r²SCAN run on Y2Si2O7 in Fd-3m, no. 227 finished: theoretical density = 5.17 g/cc, energy above the convex hull of competing phases = 152 meV atom⁻¹, atomisation energy per atom = 6.76 eV/atom [measured: Y2Si2O7 (β, C2/m): density = 4.02 g/cm³ (theoretical (X-ray) density)]
r²SCAN+rVV10 run on Cs2Mg2SnTe4 in C2/m, no. 12, 119Sn Mössbauer effect finished: Sn isomer shift δ (vs. CaSnO3 or SnO2) = 3.83 mm/s, electric quadrupole splitting at the tin nucleus = -1.01 mm/s, EFG tensor eigenvalue V_zz for Sn = 12.1 ×10²¹ V/m², EFG asymmetry parameter η at the Sn site = 0.06
r²SCAN+rVV10 run on Tl5ICl8 in I-4, no. 82 finished: mean net atomic charge of Tl from Bader analysis = 0.73 e, mean net atomic charge of I from Bader analysis = 1.15 e, mean net atomic charge of Cl from Bader analysis = -0.60 e
r²SCAN+rVV10 run on HoErWB6 in Pbam, (010) surface finished: surface energy per unit area = 2.70 J m⁻²